According to DFT-r2SCAN, As3Sr2Zn2 [C2/m] has an energy above hull (E_hull) of 0.0 meV atom⁻¹, a cohesion energy of 3.12 eV/atom and a density of 5.25 g/cm³.